- Ga6 O1 [#166]: MACE-MPA-0 (machine-learned potential) unit cell volume (hexagonal axes) 891.8 Å³, number of formula units Z 6
- Bi1 O3 Sb1 [#33]: SevenNet-0 (machine-learned potential) unit cell volume (20 atoms) 368.7 Å³, volume per atom 18.43 Å³